- Mg1 P2 Si1 (space group Cm): r²SCAN+rVV10 conventional cell volume (Z = 4) 333.1 Å³
- willemite-II Si3N4 (space group I-43d): vdW-DF-C09 conventional cell volume 272.9 Å³, number of atoms in the cell 28
- C2 O1 Zr4 (space group C2/m): r2SCAN meta-GGA conventional cell volume 203.4 Å³, number of atoms in the cell 14, volume per atom 14.53 Å³
- In1 Mg7 (space group I4/mmm): r2SCAN meta-GGA conventional cell volume 359.5 Å³, number of formula units Z 2
- Ba1 S2 (space group C2/c): r2SCAN meta-GGA conventional cell volume 357.6 Å³, number of atoms in the cell 12
- Na2IrF6 (space group P-31m): PET-OMat-S (machine-learned potential) conventional cell volume 125.9 Å³, number of formula units Z 1, volume per atom 13.99 Å³
- Be2 Ge3 O8 (space group Pmn21): r2SCAN meta-GGA conventional cell volume (Z = 4) 448.2 Å³
- Ga2 O20 Si9 (space group I-4): r2SCAN meta-GGA conventional cell volume (62 atoms) 954.2 Å³
- Au6 In1 Sc8 Sn1 (space group C2/m): r2SCAN meta-GGA conventional cell volume 648.0 Å³, number of atoms in the cell 32
- Hf3 N8 Sc5 (space group R-3m): r2SCAN meta-GGA conventional cell volume (hexagonal axes, 48 atoms) 548.6 Å³
- As4 Ge1 Si1 Sn2 (space group I-42m): r2SCAN meta-GGA conventional cell volume 409.5 Å³, number of atoms in the cell 16
- Pt4 Zr1 (space group I4/m): DFT (PBE) conventional cell volume (Z = 2) 165.8 Å³
- F1 N36 Si18 W9 (space group P-6m2): r2SCAN meta-GGA conventional cell volume 692.5 Å³, number of formula units Z 1
- TiAg2Cu3Al4 (space group Cm): DFT (PBEsol) conventional cell volume 300.0 Å³, number of atoms in the cell 20, volume per atom 15.00 Å³
- Al3GaO6 (space group Cm): r2SCAN meta-GGA conventional cell volume 194.0 Å³, number of atoms in the cell 20, volume per atom 9.701 Å³
- Li1 Mo1 O2 (space group C2/m): r2SCAN meta-GGA conventional cell volume 145.9 Å³, number of atoms in the cell 16
- As4 Ga1 In3 (space group Cm): DFT (PBE) conventional cell volume (16 atoms) 451.1 Å³
- Ga1 In1 Lu1 (space group P-6m2): PET-MAD-S 1.6 (machine-learned potential) conventional cell volume (Z = 1) 63.97 Å³
- Hf1 Si4 Ta1 Ti2 (space group Pmmm): PET-MAD-S 1.6 (machine-learned potential) conventional cell volume (8 atoms) 124.0 Å³, volume per atom 15.50 Å³
- Sn4ZnSe5 (space group I4): r2SCAN meta-GGA conventional cell volume 533.3 Å³, number of atoms in the cell 20, volume per atom 26.67 Å³
- Ag1 La3 Si2 (space group Pnma): r2SCAN meta-GGA conventional cell volume 663.6 Å³, number of atoms in the cell 24
- Al1 Ga1 In5 Sb7 (space group R3m): r2SCAN meta-GGA conventional cell volume (hexagonal axes, 42 atoms) 1130 Å³
- Ba1 La2 Ru1 (space group R3m): MS-B86bl conventional cell volume (hexagonal axes, Z = 3) 473.6 Å³
- MgCu5Ga2 (space group P4/mmm): r2SCAN meta-GGA conventional cell volume 103.8 Å³, number of formula units Z 1
- Ba1 Cd4 Sr1 (space group Imm2): r2SCAN meta-GGA conventional cell volume 366.1 Å³, number of formula units Z 2
- Ac1 Na1 Pb2 S2 Se2 (space group Imm2): HSE06 hybrid DFT conventional cell volume 451.0 Å³, number of atoms in the cell 16
- L12 FePt3 (space group Pm-3m): RPBE conventional cell volume 60.76 Å³, number of atoms in the cell 4
- Fe2CoNi9 (space group Cmmm): DFT (PBEsol) conventional cell volume (24 atoms) 253.1 Å³, volume per atom 10.55 Å³
- Ag1 Cu1 Sc2 (space group Cmcm): PET-OMat-S (machine-learned potential) conventional cell volume 300.6 Å³, number of atoms in the cell 16
- Cl1 In1 La2 S4 (space group C2/m): r2SCAN meta-GGA conventional cell volume (Z = 2) 378.6 Å³
- Ag2 Al3 (space group P-3m1): MACE-MPA-0 (machine-learned potential) conventional cell volume 91.94 Å³, number of formula units Z 1
- Fe1 Li1 Mn2 O4 (space group I-42m): r²SCAN+U conventional cell volume (Z = 2) 194.4 Å³